DFT results

| Compound | Space group | System | lab value | Theory | Calculated E_g [eV] |
|---|---|---|---|---|---|
| rhombohedral Mg₃CdBr₈ | R-3m | - | - | HSE | 4.47 |
| cubic IrSn₂ | Fm-3m | - | band gap 0 eV (a metal, no gap) | HSEsol | 0.00 |
| monoclinic TlCeP₂S₇ | P2₁/c | - | - | HSE | 3.34 |
| chalcopyrite CuGaS₂ | I-42d | -2% strain applied along the [110] axis | unstrained CuGaS2 (chalcopyrite, I-42d): band gap 2.5 eV (298 K, direct) | HSE | 2.18 |
| reedmergnerite (NaSi₃BO₈) | - | - | - | r2SCAN+rVV10 | 5.99 |
| orthorhombic Ga₄AlAsP₄ | Imm2 | - | - | GGA-PBEsol | 1.33 |
| rhombohedral Pb₄CdSTe₄ | R-3m | - | - | HSE12 | 1.01 |
| C12H10O12Pb3 | C2/c | - | - | r2SCAN+rVV10 | 4.36 |